Simulation summary

BaMnTe<sub>2</sub> [No. 129] by r2SCAN+rVV10 → net magnetic moment μ 0.00 μ_B/atom
CsLa<sub>2</sub>I<sub>4</sub>Br [No. 140] by HSE06+D3 → net magnetic moment μ 0.00 μ_B/atom